Simulation summary

Crystal	Symmetry	Method	Remark	Bulk over shear modulus	Longitudinal sound speed [km/s]	Transverse sound speed [km/s]	Mean sound speed [km/s]	Debye temperature [K]	Minimum lattice thermal conductivity [W/(m K)]
RbAl3P6O20	C222_1	r2SCAN	-	1.38	6.46	3.92	4.33	552	1.5
Ca2AuSi2	C2/m	r2SCAN	metallic, and in good metals electrons carry most of the heat	1.31	4.26	2.62	2.89	306	0.67
Ca3Zn2Ga	P-3m1	r2SCAN	metallic, and in good metals electrons carry most of the heat	1.48	4.50	2.68	2.97	305	0.65
PdSbAs	P2_13	r2SCAN	metallic, and in good metals electrons carry most of the heat	2.29	4.58	2.41	2.69	292	0.69
La3CrWO6S3	P6_3/m	r2SCAN	-	1.85	5.37	3.01	3.35	402	1.0
ScAu8	I4/mmm	r2SCAN	metallic, and in good metals electrons carry most of the heat	8.16	3.14	1.02	1.16	132	0.42
Zr2Pd3	I4/mmm	r2SCAN	metallic, and in good metals electrons carry most of the heat	3.31	4.86	2.25	2.54	289	0.76
BaSrAuAs	F-43m	r2SCAN+rVV10	-	1.79	3.33	1.89	2.10	203	0.42
ordered YSb0.75P0.25	Cmmm	r2SCAN+rVV10	metallic, and in good metals electrons carry most of the heat	1.57	4.83	2.84	3.15	309	0.64
Sc6Rh5Zn	Immm	r2SCAN	metallic, and in good metals electrons carry most of the heat	2.72	5.38	2.67	3.00	348	0.91
KBeInCl4	P2_1/m	r2SCAN+rVV10	-	2.23	3.14	1.66	1.86	188	0.42
MgPdAuIn	F-43m	r2SCAN	metallic, and in good metals electrons carry most of the heat	3.72	3.84	1.71	1.93	221	0.60
Ti2Co5GaB2	P4/mbm	r2SCAN	metallic, and in good metals electrons carry most of the heat	1.78	7.21	4.08	4.54	618	1.8
Hf2FeGe2	C2/m	r2SCAN	metallic, and in good metals electrons carry most of the heat	1.82	4.77	2.69	2.99	348	0.86
Pd8Cu2Bi	C2/m	r2SCAN	metallic, and in good metals electrons carry most of the heat	3.94	4.29	1.87	2.11	254	0.73
Ag4Au3In2	C2/m	r2SCAN	metallic, and in good metals electrons carry most of the heat	4.84	3.28	1.32	1.50	169	0.48